Simulation summary

Compound & Symmetry & Method & Result \\
\hline
trigonal Li$_4$P$_2$S$_6$ & P$\bar{3}$m1, no. 164 & r²SCAN & electron Frohlich coupling 1.64; electron polaron binding 77 meV; electron polaron mass 0.94 m_e; hole Frohlich coupling 1.69; hole polaron binding 80 meV; hole polaron mass 1.1 m_e \\
monoclinic Ag$_3$P$_2$S$_8$Y & C2/c, no. 15 & r²SCAN & electron Frohlich coupling 1.81; electron polaron binding 40 meV; electron polaron mass 1.1 m_e; hole Frohlich coupling 3.41; hole polaron binding 79 meV \\
Ca2LaTaO6 & Pc & r²SCAN & electron Frohlich coupling 3.93; electron polaron binding 269 meV; electron polaron mass 4.1 m_e; hole Frohlich coupling 6.42; mean longitudinal polar phonon 65 meV \\
orthorhombic O$_4$Sc$_2$Sr & Cmcm, no. 63 & r²SCAN & electron Frohlich coupling 2.34; electron polaron binding 181 meV; electron polaron mass 1.3 m_e; hole Frohlich coupling 5.13; hole polaron binding 416 meV; mean longitudinal polar phonon 75 meV \\
tetragonal Al$_4$As$_2$BaO$_{12}$ & I4/m, no. 87 & r²SCAN & electron Frohlich coupling 2.30; electron polaron binding 171 meV; electron polaron mass 0.91 m_e; hole Frohlich coupling 4.65; hole polaron binding 360 meV; hole polaron mass 7.9 m_e \\
monoclinic Ba$_6$BiP$_3$ & P2$_1$/m, no. 11 & r2SCAN+rVV10 and r2SCAN & electron Frohlich coupling 1.29; electron polaron binding 29 meV; electron polaron mass 0.66 m_e; hole Frohlich coupling 1.42; hole polaron binding 32 meV; hole polaron mass 0.65 m_e \\
ilmenite-type LiO$_3$Ta & R$\bar{3}$, no. 148 & r²SCAN & electron Frohlich coupling 6.05; hole Frohlich coupling 4.21; hole polaron binding 348 meV; mean longitudinal polar phonon 78 meV \\
monoclinic Lu$_2$MoO$_6$ & C2/c, no. 15 & r²SCAN & electron Frohlich coupling 7.55; mean longitudinal polar phonon 59 meV \\
tetragonal ordered MgSe$_{0.5}$S$_{0.5}$ & P$\bar{4}$m2, no. 115 & r²SCAN & electron Frohlich coupling 0.847; electron polaron binding 41 meV; electron polaron mass 0.32 m_e; hole Frohlich coupling 1.94; hole polaron binding 95 meV \\
monoclinic Ga$_2$SSe$_2$ & Cc, no. 9 & r²SCAN & electron Frohlich coupling 0.644; electron polaron binding 18 meV; electron polaron mass 0.24 m_e; hole Frohlich coupling 1.40; hole polaron binding 41 meV; hole polaron mass 1.5 m_e \\
trigonal ordered CdSe$_{0.8}$S$_{0.2}$ & P3m1, no. 156 & r2SCAN+rVV10 and r2SCAN & electron Frohlich coupling 0.411; electron polaron binding 11 meV; electron polaron mass 0.12 m_e \\
orthorhombic AlMg$_2$N$_4$Ta & Pmn2$_1$, no. 31 & r²SCAN & electron Frohlich coupling 1.24; electron polaron binding 119 meV; electron polaron mass 1.3 m_e; hole Frohlich coupling 1.70; hole polaron binding 164 meV; hole polaron mass 2.6 m_e \\
monoclinic Al$_2$BiInS$_6$ & C2/c, no. 15 & r²SCAN & electron Frohlich coupling 1.70; electron polaron binding 57 meV; electron polaron mass 1.1 m_e; hole Frohlich coupling 2.06; hole polaron binding 69 meV; hole polaron mass 1.8 m_e \\
tetragonal GeIn$_2$S & I$\bar{4}$2d, no. 122 & r2SCAN+rVV10 and r2SCAN & electron Frohlich coupling 0.100; electron polaron binding 3.2 meV; electron polaron mass 0.040 m_e; mean longitudinal polar phonon 32 meV \\
rhombohedral La$_3$S$_6$Y & R$\bar{3}$, no. 148 & r2SCAN+rVV10 and r2SCAN & electron Frohlich coupling 3.38; electron polaron binding 135 meV; electron polaron mass 9.2 m_e; hole Frohlich coupling 2.51; hole polaron binding 98 meV; hole polaron mass 2.5 m_e \\
monoclinic LaMnN$_4$Sr & P2$_1$/m, no. 11 & r²SCAN & electron Frohlich coupling 2.87; electron polaron binding 115 meV; electron polaron mass 3.1 m_e; mean longitudinal polar phonon 38 meV \\
monoclinic N$_2$S$_2$Te & C2/m, no. 12 & r2SCAN+rVV10 and r2SCAN & electron Frohlich coupling 2.17; electron polaron binding 49 meV; electron polaron mass 0.42 m_e; mean longitudinal polar phonon 26 meV \\
cubic Ba$_3$In$_2$O$_{11}$Zn$_5$ & F$\bar{4}$3m, no. 216 & r²SCAN & electron Frohlich coupling 1.56; electron polaron binding 80 meV; electron polaron mass 0.37 m_e; hole Frohlich coupling 5.96; mean longitudinal polar phonon 50 meV \\
trigonal AlCaHSi & P3m1, no. 156 & r²SCAN & electron Frohlich coupling 0.435; electron polaron binding 21 meV; electron polaron mass 0.36 m_e; hole Frohlich coupling 0.393; hole polaron binding 19 meV; hole polaron mass 0.44 m_e \\
rhombohedral Ag$_2$O$_6$TeTi & R3, no. 146 & r²SCAN & electron Frohlich coupling 1.46; electron polaron binding 81 meV; electron polaron mass 0.63 m_e; hole Frohlich coupling 3.42; hole polaron binding 204 meV \\
tetragonal GaInMgTe$_4$ & I$\bar{4}$, no. 82 & r2SCAN+rVV10 and r2SCAN & electron Frohlich coupling 0.554; electron polaron binding 13 meV; electron polaron mass 0.52 m_e; hole Frohlich coupling 0.658; hole polaron binding 16 meV; hole polaron mass 0.90 m_e \\
SnBrCl & Pnma & r2SCAN+rVV10 and r2SCAN & electron Frohlich coupling 4.07; electron polaron binding 86 meV; mean longitudinal polar phonon 20 meV \\
tetragonal AsNaZn & P4/nmm, no. 129 & r²SCAN & electron Frohlich coupling 0.654; electron polaron binding 17 meV; electron polaron mass 0.28 m_e; hole Frohlich coupling 0.853; hole polaron binding 22 meV; hole polaron mass 0.42 m_e \\
GeO2 & C2 & r²SCAN & electron Frohlich coupling 1.85; electron polaron binding 129 meV; electron polaron mass 0.69 m_e; hole Frohlich coupling 5.82; mean longitudinal polar phonon 68 meV \\
tetragonal AgIn$_3$P$_2$Se$_2$ & P$\bar{4}$m2, no. 115 & r2SCAN+rVV10 and r2SCAN & electron Frohlich coupling 0.142; electron polaron binding 4.4 meV; electron polaron mass 0.065 m_e; hole Frohlich coupling 0.405; hole polaron binding 12 meV; hole polaron mass 0.59 m_e \\
orthorhombic CuLuSe$_3$Sr & Cmcm, no. 63 & r²SCAN & electron Frohlich coupling 1.63; electron polaron binding 37 meV; electron polaron mass 0.78 m_e; hole Frohlich coupling 1.71; hole polaron binding 39 meV; hole polaron mass 0.83 m_e \\
cubic RhTeY & F$\bar{4}$3m, no. 216 & r²SCAN & electron Frohlich coupling 0.139; electron polaron binding 3.2 meV; electron polaron mass 0.17 m_e; hole Frohlich coupling 0.172; hole polaron binding 4.0 meV; hole polaron mass 0.24 m_e \\
stannite-type CuInS$_4$Zn$_2$ & - & r²SCAN & electron Frohlich coupling 0.367; electron polaron binding 14 meV; electron polaron mass 0.18 m_e; hole Frohlich coupling 0.857; hole polaron binding 33 meV; hole polaron mass 1.0 m_e \\
monoclinic In₂GaAlS₆ & C2/c, #15 & r²SCAN & electron Frohlich coupling 1.13; electron polaron binding 39 meV; electron polaron mass 0.50 m_e; hole Frohlich coupling 3.03; hole polaron binding 108 meV; hole polaron mass 5.4 m_e \\
NaCa4(BO3)3 & Ama2 & r²SCAN & electron Frohlich coupling 3.50; electron polaron binding 191 meV; electron polaron mass 1.2 m_e; mean longitudinal polar phonon 52 meV \\
rhombohedral Ba$_3$O$_6$PtZn & R$\bar{3}$c, no. 167 & r²SCAN & electron Frohlich coupling 7.19; hole Frohlich coupling 4.52; hole polaron binding 213 meV; mean longitudinal polar phonon 44 meV \\
orthorhombic GeMg$_2$Se$_4$ & Pnma, no. 62 & r²SCAN & electron Frohlich coupling 0.995; electron polaron binding 35 meV; electron polaron mass 0.55 m_e; hole Frohlich coupling 1.41; hole polaron binding 50 meV; hole polaron mass 1.2 m_e \\